Computed values

monoclinic Fe2CoNiB4 (Pm) by MACE-MPA-0 (machine-learned potential) -> cell volume 125.0 Å³, number of atoms in the cell 16
orthorhombic Tl2LaBr5 (Pbam) by DFT (PBE) -> cell volume 598.2 Å³, number of atoms in the cell 16
tetragonal Sc2PtAg (P4/mmm) by SCAN -> cell volume (4 atoms) 73.52 Å³
cubic Rh7Sn (Fm-3m) by DFT (r2SCAN) -> cell volume 460.2 Å³, number of atoms in the cell 32
Pt3Ge (I4/mcm) by DFT (r2SCAN) -> cell volume (16 atoms) 244.5 Å³, volume per atom 15.28 Å³
tetragonal W3RuIr2 (P4/mmm) by r²SCAN+SOC -> cell volume 89.04 Å³, number of atoms in the cell 6
hexagonal TaB6 (P63/mmc) by DFT (r2SCAN) -> cell volume 110.6 Å³, number of atoms in the cell 14
rhombohedral Ba3ZnSe4 (R-3c) by SevenNet-0+D3(BJ) (machine-learned potential) -> cell volume (hexagonal axes) 1540 Å³, number of atoms in the cell 48
monoclinic YCrAc2O6 (P21/c) by r²SCAN+U -> cell volume 282.4 Å³, number of formula units Z 2
tetragonal HfZr2W6 (I41/amd) by DFT (r2SCAN) -> cell volume (36 atoms) 662.8 Å³
cubic Ba2InReO6 (Fm-3m) by DFT (r2SCAN) -> cell volume (40 atoms) 560.4 Å³, volume per atom 14.01 Å³
MoSb2O6 (P-1) by r²SCANh -> cell volume (Z = 4) 514.1 Å³